DFT-r2SCAN run on HfTiCoIr (F-43m) finished: Bader volume averaged over Hf sites = 12.6 Å^3, Bader volume averaged over Ti sites = 9.8 Å^3, Bader volume averaged over Co sites = 15.2 Å^3, Bader volume averaged over Ir sites = 24.8 Å^3
DFT-r2SCAN run on YFe4B2 (Cmmm) finished: Bader volume averaged over Y sites = 13.0 Å^3, Bader volume averaged over Fe sites = 11.6 Å^3, Bader volume averaged over B sites = 11.6 Å^3
DFT-r2SCAN run on GaCr2V2S8 (Imm2) finished: Bader volume averaged over Ga sites = 12.9 Å^3, Bader volume averaged over Cr sites = 9.5 Å^3, Bader volume averaged over V sites = 9.3 Å^3, Bader volume averaged over S sites = 23.6 Å^3
DFT-r2SCAN run on Ca2Ni4GeP3 (P-4m2) finished: Bader volume averaged over Ca sites = 12.2 Å^3, Bader volume averaged over Ni sites = 12.9 Å^3, Bader volume averaged over Ge sites = 15.8 Å^3, Bader volume averaged over P sites = 18.2 Å^3